{"formula": "rhombohedral NiCu4Al2", "sg": "R-3m", "xc": "HSEsol", "volume of the unit cell (hexagonal axes) [Å³]": 255.8, "number of formula units Z": 3, "volume per atom [Å³]": 12.18}
{"formula": "hexagonal Mn4SnC2As", "sg": "P-6m2", "xc": "DFT (r2SCAN)", "remark": "not the ground state; doubtful", "cell volume (Z = 1) [Å³]": 100.5}